Compound  Space group  Method  Density [g/cm³]  Energy above competing phases [meV/atom]  Cohesive energy [eV/atom]  States at Fermi level [per eV per atom]
CdSi2As2  I41/amd  r²SCAN  4.53  86  3.31  0.11